Compound; Space group; Theory; Remark; Total magnetic moment [μB/formula unit]
Cs₂LiCoCl₆; Pnnm; r2SCAN+rVV10; -; 0.00
Pr2OCl3; C2/m; r2SCAN+rVV10; 4f moments left out; 0.00
InI₂; Pnna; HSE06+D3; -; 0.00
La₆CoRh; R-3; r²SCAN; -; 0.00
ThTe₂Se; P2₁/m; HSEsol; -; 0.00
Cu₂O; I4/mmm; r²SCAN; -; 0.00
Bi₂RuAlO₆; R-3; HSEsol; another spin order may be lower; 1.0
Sr₂₈In₁₁; Imm2; r²SCAN; -; 0.99
ThOS; P4/nmm; r²SCAN; -; 0.00
Mg₄Mn₄SnSi₂Ge; I4mm; GGA-PBEsol; another spin order may be lower; 7.72
Sr₃Nb₂O₈; R-3m; GGA-PBE; -; 0.00
Na4Mg4Pb3; Pmmm; r²SCAN; -; 0.00
BaAu₂Al₂; I4/mmm; r²SCAN; -; 0.00
PrPt; Cmcm; r2SCAN+rVV10; 4f moments left out; 0.00
RbLi₂Bi; Pmmn; HSE06+D3; -; 0.00
KCu₂ClF₅; Ima2; r2SCAN+rVV10; -; 0.03
MnTe; Cmc2₁; GGA-PBEsol; -; 0.00
Tl₂PS₃; P-1; r2SCAN+rVV10; -; 0.00
MgMn₃F₈; Pm-3m; r2SCAN+U; -; 0.00
Cr₃Fe; R-3m; HSE; another spin order may be lower; 2.54
RbPb₂Ta₃O₁₀; P4/mmm; r2SCAN+rVV10; -; 0.00
Mg₇Hg₈ReSe₈S₈; R3m; r2SCAN+rVV10; -; 0.00
orthorhombic SrNbO₃; -; r²SCAN; -; 0.00
Ra₃Sn₂O₇; I4/mmm; r²SCAN; -; 0.00
Sc2CoZnC; P4/mmm; r²SCAN; -; 0.00
VReS₃Se; P3m1; rSCAN; another spin order may be lower; 1.36
CaCu3Ge4O12; Im-3; HSE; -; 3.0
Cs₂NaFeI₆; P-3m1; MN15-L; another spin order may be lower; 5.0
BaTiRuO₆; P-31c; GGA-PBEsol; another spin order may be lower; 2.00
AgMnSeF₂; P4/mmm; r²SCAN; -; 4.35
NH₄Br₂; P4/nmm; r2SCAN+rVV10; -; 0.00
SmAlH₆; R-3m; r²SCAN; other calculations of this phase find no net moment; 5.00